Simulation summary

Y2PdSn (space group P21/m)
functional: DFT (r2SCAN)
compression modulus: 77 GPa